Simulation summary

With PET-OMAD-S (machine-learned potential), we obtain for O3SeZn4 [P-43m, No. 215] a bulk elastic modulus of 113 GPa. With PBE, we obtain for a 2D form of Br3Ge4I5 a calculated bandgap energy of 2.00 eV.